Simulation summary

| Crystal | Space group | Method | Result |
|---|---|---|---|
| CeInPd | P-62m | r2SCAN | ħω_p 2.22 eV; square root of the mean-square Fermi velocity 1.96 ×10⁵ m/s; interconnect figure of merit ρλ 22.6 ×10⁻¹⁶ Ω m²; plasma frequency along the direction where it is lowest 1.94 eV; ħω_p (max) 2.71 eV; electrical resistivity times electron mean free path (ρ·λ) for transport along the best axis 15.4 ×10⁻¹⁶ Ω m² |
| FeGa2Ta3Zr3 | P-62m | r2SCAN | ħω_p 4.02 eV; square root of the mean-square Fermi velocity 4.11 ×10⁵ m/s; interconnect figure of merit ρλ 13.0 ×10⁻¹⁶ Ω m²; plasma frequency along the direction where it is lowest 2.13 eV; ħω_p (max) 6.28 eV; electrical resistivity times electron mean free path (ρ·λ) for transport along the best axis 5.60 ×10⁻¹⁶ Ω m² |
| C4Ta3Y | Cmmm | r2SCAN | ħω_p 5.47 eV; square root of the mean-square Fermi velocity 7.05 ×10⁵ m/s; interconnect figure of merit ρλ 12.2 ×10⁻¹⁶ Ω m²; plasma frequency along the direction where it is lowest 5.12 eV; ħω_p (max) 5.72 eV; electrical resistivity times electron mean free path (ρ·λ) for transport along the best axis 11.4 ×10⁻¹⁶ Ω m² |
| BiCa6O8 | Fm-3m | r2SCAN | ħω_p 1.42 eV; square root of the mean-square Fermi velocity 2.33 ×10⁵ m/s; interconnect figure of merit ρλ 60.5 ×10⁻¹⁶ Ω m²; transport spin polarisation -19 % |
| Au2LaSn | P6_3/mmc | r2SCAN | ħω_p 4.21 eV; square root of the mean-square Fermi velocity 5.66 ×10⁵ m/s; interconnect figure of merit ρλ 17.0 ×10⁻¹⁶ Ω m²; plasma frequency along the direction where it is lowest 2.78 eV; ħω_p (max) 4.77 eV; electrical resistivity times electron mean free path (ρ·λ) for transport along the best axis 13.6 ×10⁻¹⁶ Ω m² |
| As4Ca2Pd3Rh | P-4m2 | r2SCAN | ħω_p 3.81 eV; square root of the mean-square Fermi velocity 4.26 ×10⁵ m/s; interconnect figure of merit ρλ 16.8 ×10⁻¹⁶ Ω m²; plasma frequency along the direction where it is lowest 3.13 eV; ħω_p (max) 4.11 eV; electrical resistivity times electron mean free path (ρ·λ) for transport along the best axis 13.7 ×10⁻¹⁶ Ω m² |
| AuHf2Ti | P4/mmm | r2SCAN | ħω_p 3.18 eV; square root of the mean-square Fermi velocity 2.94 ×10⁵ m/s; interconnect figure of merit ρλ 15.8 ×10⁻¹⁶ Ω m²; plasma frequency along the direction where it is lowest 2.54 eV; ħω_p (max) 3.46 eV; electrical resistivity times electron mean free path (ρ·λ) for transport along the best axis 14.0 ×10⁻¹⁶ Ω m² |
| Y2AuAl6Si4 | R-3m | r2SCAN | ħω_p 4.07 eV; square root of the mean-square Fermi velocity 7.60 ×10⁵ m/s; interconnect figure of merit ρλ 23.5 ×10⁻¹⁶ Ω m²; plasma frequency along the direction where it is lowest 1.26 eV; ħω_p (max) 4.91 eV; electrical resistivity times electron mean free path (ρ·λ) for transport along the best axis 16.2 ×10⁻¹⁶ Ω m² |